Computed values

[r2SCAN+U] SrFeF6 (P-1): Fe–F nearest-neighbor distance = 1.76 Å, Sr–F nearest-neighbor distance = 2.56 Å
[DFT-r2SCAN] Na2O (Fm-3m): Na–O nearest-neighbor distance = 2.38 Å
[DFT-r2SCAN] Mn4RhS8 (C2/m): Mn–S nearest-neighbor distance = 2.28 Å, Rh–S nearest-neighbor distance = 2.39 Å
[r2SCAN+rVV10] C16H24Mn3N22O10 (P-1, #2): O–H nearest-neighbor distance = 0.97 Å, C–H nearest-neighbor distance = 1.08 Å, minimum N–N interatomic distance = 1.15 Å, C–O nearest-neighbor distance = 1.25 Å, C–N nearest-neighbor distance = 1.34 Å, minimum C–C interatomic distance = 1.38 Å